Computed values

compound; space group; system; functional; remark; result
Mo2Y2O7; I4_1/a, No. 88; -; r²SCAN+U; -; "NV (300 K) 1.8e+20 cm⁻³; ΔE to next VB (same spin) 0.04 eV; energy separation between the spin-up and spin-down valence-band maxima 1.97 eV"
Ca8AsP3I4; R-3m, No. 166; -; r²SCAN+rVV10; -; theoretical band gap with SOC 1.77 eV
Rh2S3; R-3c; -; r2SCAN meta-GGA; -; "ratio of bulk to shear moduli (K/G) 1.91; longitudinal wave speed cL 6.52 km s⁻¹; sound velocity vT (shear mode) 3.62 km s⁻¹; mean sound velocity vm 4.03 km s⁻¹; θ_Debye 473 K; minimum lattice thermal conductivity 1.2 W/(m K)"
Zr8NS2; C2/m, No. 12; -; r2SCAN meta-GGA; -; "absolute value of eQV_zz/h at the sulfur nucleus 4.71 MHz; highest-frequency S NQR line 2.70 MHz"
SnCdSe2; P63mc; -; rev-vdW-DF2; -; volume per atom 32.1 A^3/atom
Mn2La2SrO7; I4/mmm, No. 139; -; r²SCAN+U; -; "unscreened Drude plasma frequency ħω_p 2.26 eV; smallest principal Drude plasma energy ħω_p 0.24 eV; position of the lowest plasmon resonance 11.76 eV; solar absorptance of an opaque sample 76 %; daylight transmission at 10 nm thickness 83 %; spectral extent of optical hyperbolicity 0.65 eV"
Ru7Mo; P-6m2, No. 187; -; PET-MAD-S 1.6 (machine-learned potential); -; "Hill-averaged shear modulus GH 117.6 GPa; E_VRH 304.5 GPa; elastic tensor component C11 402.7 GPa; elastic tensor component C12 176.0 GPa; elastic tensor component C13 144.9 GPa; elastic tensor component C33 495.0 GPa"
In8AuLa2; P4/mmm, No. 123; -; r2SCAN meta-GGA; -; Fermi-level DOS including spin-orbit effects 0.42 per eV per atom
TlCuScSe3; P21/m; -; r²SCAN+rVV10; -; "Tl 6s projected DOS at the Fermi level (states/eV per Tl atom) 0.15; Tl 6p projected DOS at the Fermi level (states/eV per Tl atom) 0.025; Cu 3d projected DOS at the Fermi level (states/eV per Cu atom) 0.56; Sc 3d projected DOS at the Fermi level (states/eV per Sc atom) 0.14; Se 4p projected DOS at the Fermi level (states/eV per Se atom) 0.56"
Bi2Ni4Ti3Sb2; I-42m, No. 121; -; HSE06 hybrid DFT; -; "theoretical min. direct gap 1.14 eV; theoretical band gap with SOC 0.63 eV; theoretical direct band gap with SOC 1.11 eV"
zircon-type scandium orthovanadate; I4_1/amd, No. 141; (110) slab, film thickness 9.6 Å; vdW-DF3-opt2; -; CBM depth below vacuum 5.34 eV
TiNa3Se3; C2/m, No. 12; -; r²SCAN+rVV10; -; volume per atom 25.3 A^3/atom
MoBa2O3F4; Cc, No. 9; -; r2SCAN meta-GGA; -; E_f -3.37 eV per atom
ReWTa2P4; P-6m2, No. 187; -; AM05; -; density of states within about 0.2 eV of the Fermi energy 0.455 states/eV per atom
Al2CoFe4; R-3m, No. 166; neutral Fe_{Al} center, 28-site supercell, all Δμ = 0 relative to the elemental phases; r2SCAN meta-GGA; doubtful; formation enthalpy 0.54 eV
Ca2Sb2S5; P2_1/c, No. 14; small electron polaron; r²SCAN+rVV10; no self-trapped carrier was found; self-trapping energy EST 0.00 eV
PdNiCa2N; P4/mmm, No. 123; -; r2SCAN meta-GGA; -; "unscreened Drude plasma frequency ħω_p 3.36 eV; smallest principal Drude plasma energy ħω_p 1.27 eV; position of the lowest plasmon resonance 4.81 eV; energy width of the transparent range above the plasmon 0.00 eV; solar absorptance of an opaque sample 46 %; daylight transmission at 10 nm thickness 29 %"
C2H10CdCl4N2; P21/c; -; r²SCAN+rVV10; -; "phonon cutoff frequency 3233 1/cm; highest zone-centre LO frequency 3233 1/cm; centroid of the phonon DOS 1112 1/cm; Debye temperature ΘD based on the mean phonon frequency ⟨ω⟩ 2133 K; largest phonon band gap 1386 1/cm; zero-point energy 206.8 meV/atom"
InGdO3; Ia-3, No. 206; randomly substituted solid solution; r2SCAN meta-GGA; -; "average In–O nearest-neighbor distance 2.21 angstrom; average Gd–O nearest-neighbor distance 2.31 angstrom"
RhYTe; F-43m, No. 216; mobile electrons; HSE06 + spin-orbit coupling; -; "Seebeck coefficient at 600 K and a carrier concentration of 1e+18 cm⁻³ -523 uV/K; Seebeck coefficient at 600 K and a carrier concentration of 1e+19 cm⁻³ -341 uV/K; Seebeck coefficient at 600 K and a carrier concentration of 1e+20 cm⁻³ -212 uV/K; Seebeck coefficient at 600 K and a carrier concentration of 1e+21 cm⁻³ -81 uV/K"
GaMg2Ba2; C2/c, No. 15; -; r2SCAN meta-GGA; -; "lattice parameter a 11.98 angstrom; b lattice parameter 7.646 angstrom; lattice constant c 8.025 angstrom; mass density 3.799 g/cc; average nearest-neighbor distance 3.146 angstrom; interaxial angle β in the conventional cell 110.8 deg"
Cr3Si-type AlMo3; -; -; revPBE+D3; -; E_f -0.26 eV per atom
Co11Y3B4; P6/mmm, No. 191; -; r2SCAN meta-GGA; -; volume per atom 11.8 A^3/atom
Cs2S2O6 (caesium dithionate); P6_3mc, No. 186; (10-10) slab, terminated by Cs (out of CsS2), with O, 2 O, 2 S (out of CsS2) and 2 O beneath, from the bulk band edges; r2SCAN meta-GGA; -; CBM depth below vacuum -0.30 eV
MnCuSbO6; P4_2nm, No. 102; -; r²SCAN+U and HSE06; -; "longitudinal e_max 0.06 C m⁻²; highest longitudinal piezoelectric charge constant d 0.2 pC/N; highest shear-mode piezoelectric charge coefficient 0.6 pC/N; absolute value of the hydrostatic piezoelectric modulus dh 0.0 pC/N; maximum g33 over all directions 1.6 mV m/N; largest squared electromechanical coupling coefficient for thickness vibration 0.0 %"
CuPd14Hf; P4/mmm, No. 123; -; r2SCAN meta-GGA; -; "imaginary dielectric function ε2 (interband only) at 0.5 eV 100; imaginary dielectric function ε2 (interband only) at 0.75 eV 70; imaginary dielectric function ε2 (interband only) at 1 eV 50; imaginary dielectric function ε2 (interband only) at 1.25 eV 40; imaginary dielectric function ε2 (interband only) at 1.5 eV 31; imaginary dielectric function ε2 (interband only) at 2 eV 18"
UCaBa2O6; C2/m, No. 12; v_{U} center; r²SCAN with HSE06 band edges; further charges may be stable; "number of unpaired spins in charge state +4 0.00; number of unpaired spins in charge state +3 1; number of unpaired spins in charge state +2 0.00; number of unpaired spins in charge state 0 0.00; number of unpaired spins in charge state -2 0.00; number of unpaired spins in charge state -4 0.00"
BaSiP2O8; C2/m, No. 12; Cl_{O} center, crystallographic site 4i, (x, y, z) = (0.32, 0, 0.88); r²SCAN with HSE06 band edges; -; PL FWHM (300 K, hole capture, initial charge -1) 0.89 eV
LiLa2Pt4Si3; P-4m2; -; r2SCAN meta-GGA; -; "Drude plasma energy ħΩ_p 3.88 eV; Fermi-surface rms average of vF 4.84 ×10⁵ m/s; ρλ 17.0 ×10⁻¹⁶ Ω m²; lowest free-carrier plasma energy 2.38 eV; ħω_p (max) 4.44 eV; ρλ along the most favorable axis 13.1 ×10⁻¹⁶ Ω m²"
BiZnAu; R-3m, No. 166; -; r²SCAN+rVV10; -; Fermi-level DOS including spin-orbit effects 0.42 per eV per atom
LaCsO2; P6_3/mmc, No. 194; -; r2SCAN meta-GGA; -; "E above hull 0.0 meV/atom; cohesive energy 5.37 eV per atom; mass density 5.96 g/cc"
NiCu5Sn2; Pmm2; -; r2SCAN meta-GGA; -; theoretical bandgap 0.00 eV